Formula	Symmetry	Method	Effective hole mass parallel to b [mₑ]	Hole eff. mass (6° from [101̄]) [mₑ]	Hole eff. mass (6° from [101]) [mₑ]
CH3NH3SnI3	Pm	r2SCAN+rVV10	0.060	0.072	0.11